Calculated properties

Crystal & Symmetry & Theory & Result \\
\hline
Ga$_{5}$InBP$_{7}$ & R3m & GFN1-xTB (tight binding) & volume of the conventional unit cell (hexagonal axes, Z = 3) 898.0 Å³; volume per atom 21.38 Å³ \\
RbAg(NO3)F & P-6m2 & r²SCAN & volume of the conventional unit cell (Z = 1) 115.4 Å³ \\
Sc4Pt7Ga6 & Im-3m & r²SCAN & volume of the conventional unit cell (Z = 2) 558.3 Å³ \\
CoSi & Fm$\bar{3}$m & revPBE & volume of the conventional unit cell (8 atoms) 103.6 Å³ \\
ScAg3In & Cmcm & r²SCAN & volume of the conventional unit cell 374.8 Å³; number of atoms in the cell 20 \\
orthorhombic Sb$_{2}$S$_{3}$ & - & PET-OMat-S+D3(BJ) (machine-learned potential) & volume of the conventional unit cell (Z = 4) 467.7 Å³; volume per atom 23.38 Å³ \\
Ca2AlO3Br & P4/nmm & HSE & volume of the conventional unit cell 217.1 Å³; number of atoms in the cell 14 \\
Nb$_{2}$TiC$_{2}$ & Immm & GGA-PBEsol & volume of the conventional unit cell 126.1 Å³; number of formula units Z 2 \\
shandite Rh3Sn2S2 & R-3m & r²SCAN & volume of the conventional unit cell (hexagonal axes, 21 atoms) 373.2 Å³ \\
InCuAu$_{4}$ & C2/m & r²SCAN+SOC & volume of the conventional unit cell (12 atoms) 204.7 Å³ \\
InWTiC & P$\bar{6}$m2 & BLYP & volume of the conventional unit cell 124.1 Å³; number of formula units Z 2 \\
Au$_{2}$Ag$_{4}$Y$_{4}$CaSr & Imm2 & GGA-PBEsol & volume of the conventional unit cell 569.1 Å³; number of formula units Z 2; volume per atom 23.71 Å³ \\
Cr$_{6}$Rb$_{4}$S$_{7}$ & Amm2 & r²SCAN+rVV10 & volume of the conventional unit cell 834.0 Å³; number of formula units Z 2 \\
MoPd4 & R-3m & MACE-MPA-0 (machine-learned potential) & volume of the conventional unit cell (hexagonal axes, Z = 3) 230.4 Å³ \\
SnTiPb$_{2}$O$_{6}$ & P4mm & r²SCAN & volume of the conventional unit cell 131.2 Å³; number of formula units Z 1; volume per atom 13.12 Å³ \\
Ta5Si & Cmmm & GGA-PBEsol & volume of the conventional unit cell (Z = 2) 203.3 Å³ \\
Ge2Se3S & P1 & GGA-PBEsol & volume of the conventional unit cell (18 atoms) 504.9 Å³ \\
body-centered cubic Mo & - & RPBE & volume of the conventional unit cell (2 atoms) 31.94 Å³ \\
Cu$_{7}$Co & P2/m & GGA-PBEsol & volume of the conventional unit cell (8 atoms) 89.67 Å³ \\
MoAsP & Cm & GGA-PBEsol & volume of the conventional unit cell 185.5 Å³; number of atoms in the cell 12; volume per atom 15.46 Å³ \\
AlScSi$_{2}$O$_{7}$ & C2 & r²SCAN & volume of the conventional unit cell (Z = 2) 229.5 Å³; volume per atom 10.43 Å³ \\
CaSe$_{2}$O$_{5}$ & C2/c & r²SCAN & volume of the conventional unit cell 510.7 Å³; number of formula units Z 4; volume per atom 15.96 Å³ \\
Cu$_{4}$Zr$_{6}$ScY & I4mm & HSEsol & volume of the conventional unit cell (24 atoms) 467.6 Å³ \\
Sn$_{2}$Hg$_{3}$Cs$_{2}$ & I2$_{1}$3 & r²SCAN & volume of the conventional unit cell 1202 Å³; number of atoms in the cell 28 \\
Mg$_{7}$Ca$_{8}$Ba$_{8}$SiP$_{16}$ & Pm & LAK & volume of the conventional unit cell (40 atoms) 1072 Å³ \\
InSc$_{3}$N$_{4}$ & P$\bar{4}$3m & SCAN+rVV10 & volume of the conventional unit cell 117.2 Å³; number of formula units Z 1; volume per atom 14.65 Å³ \\
Pd3Cu & Pmm2 & EAM (force field) & volume of the conventional unit cell (4 atoms) 56.92 Å³ \\
BAl$_{2}$N$_{3}$ & Cm & MACE-MPA-0 (machine-learned potential) & volume of the conventional unit cell 214.7 Å³; number of formula units Z 4; volume per atom 8.947 Å³ \\
ZnHgK$_{2}$As$_{2}$ & P$\bar{6}$m2 & r²SCAN & volume of the conventional unit cell (6 atoms) 169.9 Å³; volume per atom 28.32 Å³ \\
AgAsF$_{6}$ & Fm$\bar{3}$m & r²SCAN & volume of the conventional unit cell (Z = 4) 580.2 Å³; volume per atom 18.13 Å³ \\
AlGa$_{3}$PAs$_{3}$ & Amm2 & GFN1-xTB (tight binding) & volume of the conventional unit cell 367.9 Å³; number of atoms in the cell 16; volume per atom 23.00 Å³ \\
Co$_{13}$Y & Fm$\bar{3}$c & r²SCAN & volume of the conventional unit cell (Z = 8) 1374 Å³ \\